Calculated properties

r2SCAN, from the Fermi surface run on Po2Te (space group P-3m1) finished: mean plasma energy ħω_p from r²SCAN = 7.34 eV